DFT results

Calculations on monoclinic MnFeCl5 (C2/c) with r²SCAN+U+rVV10 yield an effective hole mass along a direction tilted 2° from the c axis of 0.55 m_0, a hole effective mass mh* at 2° from the (100) normal of 1.4 m_0 and a b-axis hole mass mh,b of 4.5 m_0. Calculations on CaSe2O5 (Pbca) with r2SCAN meta-GGA yield a m*h,a of 2.3 m_0, an effective mass of holes in the c direction of 2.7 m_0 and a b-axis hole mass mh,b of 28 m_0. Calculations on Na2Al2Se3 (C2/m) with r2SCAN meta-GGA yield an effective hole mass along a direction tilted 3° from the normal to the a–b plane of 0.30 m_0, a mh at 3° to [100] of 3.3 m_0 and a b-axis hole mass mh,b of 3.4 m_0. With r2SCAN meta-GGA, we obtain for SrNbVO6 (P3) an in-plane (ab) hole effective mass of 3.7 m_0 and an effective mass of holes in the c direction of 6.3 m_0. Calculations on orthorhombic Sr(BH4)2 (Pbcn) with r2SCAN meta-GGA yield an effective mass of holes in the c direction of 1.8 m_0, a b-axis hole mass mh,b of 1.8 m_0 and a m*h,a of 2.0 m_0. With r²SCAN+rVV10, we obtain for orthorhombic GaBr2F (Pnna) a m*h,a of 1.7 m_0, a b-axis hole mass mh,b of 2.6 m_0 and an effective mass of holes in the c direction of 6.3 m_0. Calculations on tetragonal BaAu2O2 (I41/amd) with r2SCAN meta-GGA yield an in-plane (ab) hole effective mass of 1.1 m_0 and an effective mass of holes in the c direction of 2.5 m_0. With r2SCAN meta-GGA, we obtain for trigonal K3DyV2O8 (P-3m1) an in-plane (ab) hole effective mass of 3.3 m_0 and an effective mass of holes in the c direction of 3.7 m_0. Calculations on tetragonal DyCrO4 (I4122) with r²SCAN+U yield an in-plane (ab) hole effective mass of 9.9 m_0 and an effective mass of holes in the c direction of 3.0 m_0. With r²SCAN+rVV10, we obtain for triclinic C20H10CoN12 (P-1) a mh at 10° to [100] of 5.3 m_0 and a hole mass mh at 11° off the b-axis of 8.9 m_0. With r²SCAN+rVV10, we obtain for monoclinic C4H10Cl2GaN (P21/c) a hole effective mass mh* at 27° from the (100) normal of 3.6 m_0 and a b-axis hole mass mh,b of 4.4 m_0. With r²SCAN+rVV10, we obtain for orthorhombic LiCO2Br (Pmmn) a b-axis hole mass mh,b of 2.1 m_0 and a m*h,a of 4.0 m_0.